Simulation summary

Zr<sub>4</sub>Tl<sub>2</sub>N<sub>3</sub> (P-3m1) / r²SCAN / V/N: 16.2 Å³ per atom
Sn<sub>2</sub>Ca<sub>3</sub>S<sub>7</sub> (P6<sub>3</sub>), calculated at 300 K / r²SCAN+rVV10 / κ<sub>ph</sub> ∥ a: 1.8 W/(m·K) / b-direction phonon thermal conductivity k<sub>ph</sub>: 1.8 W/(m·K) / lattice thermal conductivity along [001]: 4.8 W/(m·K)
Sc<sub>4</sub>GePSe<sub>2</sub> (P2/m) / r²SCAN / optical absorption per unit volume of a small spherical particle in water between 400 and 700 nm: 15 μm²/μm³ / optical absorption per unit volume of a small spherical particle in water between 700 and 1350 nm: 6.6 μm²/μm³
GaInSr<sub>2</sub>O<sub>5</sub> (Cmc2<sub>1</sub>), holes / r²SCAN + SOC / Seebeck coefficient at 600 K and a carrier concentration of 1e+18 cm⁻³: 788 μV/K / Seebeck coefficient at 600 K and a carrier concentration of 1e+19 cm⁻³: 589 μV/K / Seebeck coefficient at 600 K and a carrier concentration of 1e+20 cm⁻³: 391 μV/K / Seebeck coefficient at 600 K and a carrier concentration of 1e+21 cm⁻³: 194 μV/K